With PET-OMAD-S (machine-learned potential), we obtain for Ti6GaSi (#187) a shear modulus (Hill average) of 50.94 GPa, a Young's modulus (Hill average) of 133.5 GPa, an elastic constant C11 of 175.3 GPa, an elastic constant C12 of 118.2 GPa, an elastic constant C13 of 61.88 GPa and an elastic constant C33 of 221.3 GPa.

Calculations on zinc blende MgSe with DFT-r2SCAN yield a shear modulus (Hill average) of 17.96 GPa, a Young's modulus (Hill average) of 48.15 GPa, an elastic constant C11 of 63.83 GPa, an elastic constant C12 of 43.70 GPa, an elastic constant C44 of 26.45 GPa and a Poisson's ratio (Hill average) of 0.341.

Calculations on Ga9NAs8 (#157) with PET-MAD-S 1.6+D3(BJ) (machine-learned potential) yield a shear modulus (Hill average) of 45.06 GPa, a Young's modulus (Hill average) of 112.1 GPa, an elastic constant C11 of 140.0 GPa, an elastic constant C12 of 42.95 GPa, an elastic constant C13 of 34.18 GPa and an elastic constant C33 of 153.4 GPa.

With PET-OMat-S (machine-learned potential), we obtain for CoPdZrSi2 (F222) (F222 order) a shear modulus (Hill average) of 70.44 GPa, a Young's modulus (Hill average) of 184.9 GPa, a highest zone-centre vibration of the computed cell of 492.0 cm⁻¹, an energy relative to the I-4m2 order of -17.24 meV/atom, a Poisson's ratio (Hill average) of 0.312 and a longitudinal speed of sound in a polycrystal of 6.060 km/s.

With PET-OMat-S (machine-learned potential), we obtain for MgZn4SSe4 (#160) a shear modulus (Hill average) of 25.24 GPa, a Young's modulus (Hill average) of 65.62 GPa, an elastic constant C11 of 94.18 GPa, an elastic constant C12 of 36.87 GPa, an elastic constant C13 of 31.31 GPa and an elastic constant C33 of 105.0 GPa.

With SevenNet-0 (machine-learned potential), we obtain for MgZn2SSe2 (#119) a shear modulus (Hill average) of 22.38 GPa, a Young's modulus (Hill average) of 59.45 GPa, an elastic constant C11 of 93.99 GPa, an elastic constant C12 of 29.01 GPa, an elastic constant C13 of 48.50 GPa and an elastic constant C33 of 78.54 GPa.

With MACE-MPA-0 (machine-learned potential), we obtain for NiAu5In2 (Pmm2) a shear modulus (Hill average) of 17.44 GPa, a Young's modulus (Hill average) of 49.70 GPa, a Poisson's ratio (Hill average) of 0.424, a longitudinal speed of sound in a polycrystal of 3.007 km/s, a transverse speed of sound in a polycrystal of 1.090 km/s and an elastic Debye temperature of 140.6 K.

Calculations on Na2LiCoH6 (#225) with DFT-PBEsol yield a shear modulus (Hill average) of 36.55 GPa, a Young's modulus (Hill average) of 85.81 GPa, an elastic constant C11 of 83.92 GPa, an elastic constant C12 of 23.82 GPa and an elastic constant C44 of 41.65 GPa.

With PET-OMAD-S (machine-learned potential), we obtain for Nb2Mo4IrPt (#6) a shear modulus (Hill average) of 90.54 GPa, a Young's modulus (Hill average) of 242.2 GPa, a Poisson's ratio (Hill average) of 0.338, a longitudinal speed of sound in a polycrystal of 5.402 km/s, a transverse speed of sound in a polycrystal of 2.674 km/s and an elastic Debye temperature of 357.0 K.

Calculations on La2BiAs (R-3m) with PET-OMAD-S (machine-learned potential) yield a shear modulus (Hill average) of 15.71 GPa, a Young's modulus (Hill average) of 42.80 GPa, an elastic constant C11 of 72.45 GPa, an elastic constant C12 of 34.08 GPa, an elastic constant C13 of 47.76 GPa and an elastic constant C33 of 61.50 GPa.

With MACE-MPA-0 (machine-learned potential), we obtain for Cr4PtPd2Ni3 (#99) (remark: not the ground state) a shear modulus (Hill average) of 84.62 GPa, a Young's modulus (Hill average) of 215.7 GPa, an elastic constant C11 of 262.1 GPa, an elastic constant C12 of 53.90 GPa, an elastic constant C13 of 134.5 GPa and an elastic constant C33 of 302.3 GPa.

In experiments on CuInTe2 (chalcopyrite, I-42d), the Young's modulus is 64 GPa (ultrasound). Calculations on CuInTe2 (#160) with PET-OMAD-S (machine-learned potential) yield a shear modulus (Hill average) of 17.15 GPa, a Young's modulus (Hill average) of 45.81 GPa, an elastic constant C11 of 75.84 GPa, an elastic constant C12 of 37.23 GPa, an elastic constant C13 of 26.67 GPa and an elastic constant C33 of 85.15 GPa.

With PET-OMat-S (machine-learned potential), we obtain for Hf8Fe3Ni (P422) a shear modulus (Hill average) of 25.45 GPa, a Young's modulus (Hill average) of 71.55 GPa, an elastic constant C11 of 188.1 GPa, an elastic constant C12 of 143.8 GPa, an elastic constant C13 of 78.64 GPa and an elastic constant C33 of 174.1 GPa.

With PET-OMat-S (machine-learned potential), we obtain for MoIr3Si5 (#156) a shear modulus (Hill average) of 54.17 GPa, a Young's modulus (Hill average) of 148.6 GPa, an elastic constant C11 of 273.5 GPa, an elastic constant C12 of 153.9 GPa, an elastic constant C13 of 154.4 GPa and an elastic constant C33 of 267.1 GPa.

With EAM (force field), we obtain for W2Pt2AlCu (P4mm) (1 + 1 superlattice) a shear modulus (Hill average) of 38.27 GPa, a Young's modulus (Hill average) of 105.0 GPa, a highest zone-centre vibration of the computed cell of 265.7 cm⁻¹, a Poisson's ratio (Hill average) of 0.372, a longitudinal speed of sound in a polycrystal of 3.493 km/s and a transverse speed of sound in a polycrystal of 1.579 km/s.

Calculations on Ta3Zr3CN2 (P3m1) with PET-OMAD-S (machine-learned potential) yield a shear modulus (Hill average) of 84.08 GPa, a Young's modulus (Hill average) of 219.9 GPa, an elastic constant C11 of 340.4 GPa, an elastic constant C12 of 103.0 GPa, an elastic constant C13 of 122.1 GPa and an elastic constant C33 of 337.1 GPa.

With MACE-MPA-0+D3(BJ) (machine-learned potential), we obtain for Ba2CuAgO3 (#8) a shear modulus (Hill average) of 15.91 GPa, a Young's modulus (Hill average) of 42.91 GPa, a highest zone-centre vibration of the computed cell of 644.7 cm⁻¹, a Poisson's ratio (Hill average) of 0.349, a longitudinal speed of sound in a polycrystal of 3.602 km/s and a transverse speed of sound in a polycrystal of 1.736 km/s.

With MACE-MPA-0 (machine-learned potential), we obtain for Be2HgZnSe4 (#8) a shear modulus (Hill average) of 27.62 GPa, a Young's modulus (Hill average) of 72.25 GPa, a Poisson's ratio (Hill average) of 0.308, a longitudinal speed of sound in a polycrystal of 4.197 km/s, a transverse speed of sound in a polycrystal of 2.211 km/s and an elastic Debye temperature of 262.5 K.

Calculations on Ag2S3 (#43) with DFT-PBEsol yield a shear modulus (Hill average) of 7.71 GPa, a Young's modulus (Hill average) of 20.97 GPa, a Poisson's ratio (Hill average) of 0.360, a longitudinal speed of sound in a polycrystal of 2.754 km/s and a transverse speed of sound in a polycrystal of 1.288 km/s.

Calculations on MgInAlSe2S2 (#5) with PET-OMAD-S (machine-learned potential) yield a shear modulus (Hill average) of 16.42 GPa, a Young's modulus (Hill average) of 42.26 GPa, a highest zone-centre vibration of the computed cell of 432.8 cm⁻¹, an energy of mixing from MgInAlSe4 and MgInAlS4 in the I-4 structure of 2.290 meV/atom, a Poisson's ratio (Hill average) of 0.287 and a longitudinal speed of sound in a polycrystal of 3.864 km/s.

Calculations on Ta2Mo2CN3 (#6) with MACE-MPA-0 (machine-learned potential) yield a shear modulus (Hill average) of 139.2 GPa, a Young's modulus (Hill average) of 370.4 GPa, a Poisson's ratio (Hill average) of 0.330, a longitudinal speed of sound in a polycrystal of 6.803 km/s, a transverse speed of sound in a polycrystal of 3.426 km/s and an elastic Debye temperature of 520.1 K.

With PET-OMat-S (machine-learned potential), we obtain for K2CaMn2Te4 (#8) a shear modulus (Hill average) of 9.93 GPa, a Young's modulus (Hill average) of 25.41 GPa, a Poisson's ratio (Hill average) of 0.279, a longitudinal speed of sound in a polycrystal of 2.861 km/s, a transverse speed of sound in a polycrystal of 1.583 km/s and an elastic Debye temperature of 161.5 K.

Calculations on SrCd2Au2Al2 (#166) with PET-OMat-S (machine-learned potential) yield a shear modulus (Hill average) of 20.88 GPa, a Young's modulus (Hill average) of 55.72 GPa, an elastic constant C11 of 101.7 GPa, an elastic constant C12 of 61.73 GPa, an elastic constant C13 of 36.74 GPa and an elastic constant C33 of 61.81 GPa.

With MACE-MPA-0 (machine-learned potential), we obtain for SnCSi (#164) a shear modulus (Hill average) of 35.69 GPa, a Young's modulus (Hill average) of 96.16 GPa, an elastic constant C11 of 165.6 GPa, an elastic constant C12 of 89.44 GPa, an elastic constant C13 of 60.62 GPa and an elastic constant C33 of 190.3 GPa.

Calculations on InAsO4 (#82) with DFT-PBEsol yield a shear modulus (Hill average) of 5.91 GPa, a Young's modulus (Hill average) of 15.70 GPa, an elastic constant C11 of 34.47 GPa, an elastic constant C12 of 5.41 GPa and an elastic constant C13 of 13.48 GPa.

Calculations on TiNb2WP4 (#25) with PET-OMat-S (machine-learned potential) yield a shear modulus (Hill average) of 101.3 GPa, a Young's modulus (Hill average) of 254.9 GPa, a Poisson's ratio (Hill average) of 0.258, a longitudinal speed of sound in a polycrystal of 6.554 km/s, a transverse speed of sound in a polycrystal of 3.742 km/s and an elastic Debye temperature of 496.2 K.

With PET-OMat-S (machine-learned potential), we obtain for La2Cu2Sn (#71) a shear modulus (Hill average) of 14.94 GPa, a Young's modulus (Hill average) of 41.25 GPa, a Poisson's ratio (Hill average) of 0.381, a longitudinal speed of sound in a polycrystal of 3.263 km/s, a transverse speed of sound in a polycrystal of 1.432 km/s and an elastic Debye temperature of 167.2 K.

Calculations on TiFe4Ir (#216) with MACE-MPA-0 (machine-learned potential) yield a shear modulus (Hill average) of 84.28 GPa, a Young's modulus (Hill average) of 210.8 GPa, an elastic constant C11 of 248.4 GPa, an elastic constant C12 of 86.80 GPa, an elastic constant C44 of 86.68 GPa and a Poisson's ratio (Hill average) of 0.250.

Calculations on WFeIr2 (#139) with PET-OMat-S (machine-learned potential) yield a shear modulus (Hill average) of 145.4 GPa, a Young's modulus (Hill average) of 354.4 GPa, an elastic constant C11 of 301.9 GPa, an elastic constant C12 of 110.2 GPa, an elastic constant C13 of 179.5 GPa and an elastic constant C33 of 413.3 GPa.

With MACE-MPA-0+D3(BJ) (machine-learned potential), we obtain for CdSbSe3 (#148) a shear modulus (Hill average) of 11.21 GPa, a Young's modulus (Hill average) of 29.81 GPa, an elastic constant C11 of 70.16 GPa, an elastic constant C12 of 30.87 GPa, an elastic constant C13 of 12.92 GPa and an elastic constant C33 of 33.73 GPa.

Calculations on Nb8V (I4/mmm) with PET-MAD-S 1.6 (machine-learned potential) yield a shear modulus (Hill average) of 15.45 GPa, a Young's modulus (Hill average) of 44.41 GPa, an elastic constant C11 of 165.0 GPa, an elastic constant C12 of 95.06 GPa, an elastic constant C13 of 94.67 GPa and an elastic constant C33 of 164.9 GPa.

Calculations on Ga2Al4N3As3 (P3m1) with MACE-MPA-0 (machine-learned potential) yield a shear modulus (Hill average) of 32.30 GPa, a Young's modulus (Hill average) of 86.69 GPa, an elastic constant C11 of 122.8 GPa, an elastic constant C12 of 75.60 GPa, an elastic constant C13 of 62.87 GPa and an elastic constant C33 of 181.9 GPa.